Simulation summary

## Sc2Mg2O (#227)
r²SCAN+rVV10 results
ν_NQR of the highest-frequency ⁴⁵Sc line: 12.54 MHz